First-principles data

AlInZr2 (I-4m2), (1 0 0)-oriented surface, 4.1 Å film by BLYP (remark: doubtful: it includes the strain energy of another functional's geometry) -> surface energy σ 1.04 J/m2
AgGa2Y2 (C2/m) by r2SCAN -> ρλ along the worst axis 46.9 ×10⁻¹⁶ Ω m²